Computed values

crystal; symmetry; method; result
Fe5Co2; I4/mmm; r2SCAN; "bare Drude plasma energy 6.27 eV; minimum principal-axis bare plasma energy ħω_p,min 6.08 eV; lowest bulk plasmon energy 7.00 eV; plasmonic figure of merit −ε′/ε″ at 633 nm 0.07; opaque-surface solar absorptance α_sol 39 %; luminous transmittance T_lum for a 10 nm thin film 24 %"
La7In; Fm-3m; r2SCAN; "bare Drude plasma energy 3.05 eV; lowest bulk plasmon energy 9.64 eV; plasmonic figure of merit −ε′/ε″ at 633 nm 0.76; opaque-surface solar absorptance α_sol 25 %; luminous transmittance T_lum for a 10 nm thin film 20 %; ⟨ε2^inter⟩ (800–2500 nm) 72"
SrRhZnGa; R3m; r2SCAN; "bare Drude plasma energy 5.02 eV; minimum principal-axis bare plasma energy ħω_p,min 2.54 eV; lowest bulk plasmon energy 12.00 eV; plasmonic figure of merit −ε′/ε″ at 633 nm 0.56; opaque-surface solar absorptance α_sol 39 %; luminous transmittance T_lum for a 10 nm thin film 44 %"
V8Mo4Cr; C2/m; r2SCAN; "bare Drude plasma energy 4.77 eV; minimum principal-axis bare plasma energy ħω_p,min 4.37 eV; lowest bulk plasmon energy 10.88 eV; plasmonic figure of merit −ε′/ε″ at 633 nm 0.05; opaque-surface solar absorptance α_sol 33 %; luminous transmittance T_lum for a 10 nm thin film 15 %"
Ag4Zn2Al3; C2/m; r2SCAN; "bare Drude plasma energy 6.47 eV; minimum principal-axis bare plasma energy ħω_p,min 6.24 eV; lowest bulk plasmon energy 11.03 eV; plasmonic figure of merit −ε′/ε″ at 633 nm 0.51; opaque-surface solar absorptance α_sol 26 %; luminous transmittance T_lum for a 10 nm thin film 15 %"
CaYAuZn; F-43m; r2SCAN; "bare Drude plasma energy 4.97 eV; lowest bulk plasmon energy 12.07 eV; plasmonic figure of merit −ε′/ε″ at 633 nm 0.33; opaque-surface solar absorptance α_sol 36 %; luminous transmittance T_lum for a 10 nm thin film 46 %; ⟨ε2^inter⟩ (800–2500 nm) 24"
SrCaAu2Zn2; P-3m1; r2SCAN; "bare Drude plasma energy 5.48 eV; minimum principal-axis bare plasma energy ħω_p,min 3.17 eV; lowest bulk plasmon energy 4.00 eV; above-plasmon transparency window width 0.00 eV; plasmonic figure of merit −ε′/ε″ at 633 nm 0.74; opaque-surface solar absorptance α_sol 31 %"
Y4Ga2Sn5; P2/m; r2SCAN; "bare Drude plasma energy 3.58 eV; minimum principal-axis bare plasma energy ħω_p,min 2.94 eV; lowest bulk plasmon energy 13.71 eV; plasmonic figure of merit −ε′/ε″ at 633 nm 0.03; opaque-surface solar absorptance α_sol 42 %; luminous transmittance T_lum for a 10 nm thin film 19 %"
Sc5Mg2Rh2Pt; P4/mbm; r2SCAN; "bare Drude plasma energy 2.65 eV; minimum principal-axis bare plasma energy ħω_p,min 2.15 eV; lowest bulk plasmon energy 11.88 eV; plasmonic figure of merit −ε′/ε″ at 633 nm 0.37; opaque-surface solar absorptance α_sol 40 %; luminous transmittance T_lum for a 10 nm thin film 33 %"
Y2PdAu3Ge4; P-4m2; r2SCAN; "bare Drude plasma energy 3.94 eV; minimum principal-axis bare plasma energy ħω_p,min 3.05 eV; lowest bulk plasmon energy 14.27 eV; plasmonic figure of merit −ε′/ε″ at 633 nm 0.14; opaque-surface solar absorptance α_sol 41 %; luminous transmittance T_lum for a 10 nm thin film 25 %"
HfMn; Pm-3m; r2SCAN; "bare Drude plasma energy 6.25 eV; lowest bulk plasmon energy 17.60 eV; plasmonic figure of merit −ε′/ε″ at 633 nm 0.09; opaque-surface solar absorptance α_sol 42 %; luminous transmittance T_lum for a 10 nm thin film 50 %; ⟨ε2^inter⟩ (800–2500 nm) 13"
Ta2W3Mo2; C2/m; r2SCAN; "bare Drude plasma energy 6.71 eV; minimum principal-axis bare plasma energy ħω_p,min 6.65 eV; lowest bulk plasmon energy 10.50 eV; plasmonic figure of merit −ε′/ε″ at 633 nm 0.06; opaque-surface solar absorptance α_sol 36 %; luminous transmittance T_lum for a 10 nm thin film 19 %"
Y3PtAl3; C2/m; r2SCAN; "bare Drude plasma energy 2.61 eV; minimum principal-axis bare plasma energy ħω_p,min 1.74 eV; lowest bulk plasmon energy 13.55 eV; plasmonic figure of merit −ε′/ε″ at 633 nm 0.10; opaque-surface solar absorptance α_sol 45 %; luminous transmittance T_lum for a 10 nm thin film 34 %"
BaAgS2; P4/mmm; r2SCAN+rVV10; "bare Drude plasma energy 3.97 eV; minimum principal-axis bare plasma energy ħω_p,min 0.37 eV; lowest bulk plasmon energy 2.48 eV; interband absorption onset energy 0.46 eV; above-plasmon transparency window width 0.00 eV; plasmonic figure of merit −ε′/ε″ at 633 nm 0.42"
HfAgAu2; Fm-3m; r2SCAN; "bare Drude plasma energy 6.11 eV; lowest bulk plasmon energy 12.14 eV; plasmonic figure of merit −ε′/ε″ at 633 nm 1.3; opaque-surface solar absorptance α_sol 32 %; luminous transmittance T_lum for a 10 nm thin film 50 %; ⟨ε2^inter⟩ (800–2500 nm) 37"
NbFeIrAl; F-43m; r2SCAN; "bare Drude plasma energy 2.60 eV; lowest bulk plasmon energy 19.19 eV; opaque-surface solar absorptance α_sol 48 %; luminous transmittance T_lum for a 10 nm thin film 20 %; ⟨ε2^inter⟩ (800–2500 nm) 30"